Calculated properties

| Compound | Method | Minimum interfacial distance [Å] | Dipole-induced potential shift at the interface [eV] |
|---|---|---|---|
| hexagonal TaS2(0001) grown on rhombohedral CuCrO2(11-20) | r²SCAN+rVV10 | 2.48 | 1.69 |